Calculated properties

When Ti<sub>2</sub>SbP in P6<sub>3</sub>/mmc (keeping the Zr<sub>2</sub>SbP lattice) is calculated with DFT (r2SCAN) (remark: doubtful), the phonon-induced electrical resistivity parallel to the basal plane at room temperature is 72.39 μΩ cm, the c-axis electron-phonon resistivity at room temperature is 62.85 μΩ cm, the electron-phonon coupling strength λ is 0.208 and the electronic MFP λ<sub>e</sub> (T = 300 K) is 5.873 nm.